Computed values

Calculations on Na₄NiO₄ [No. 2] with r2SCAN+U, quasi-harmonic to first order yield a mean linear thermal expansion at 300 K by r2SCAN+U of 20.5 10⁻⁶/K, a mean Grüneisen parameter at 300 K by r2SCAN+U of 1.26 and a thermal pressure coefficient at 300 K by r2SCAN+U of 3.36 MPa/K.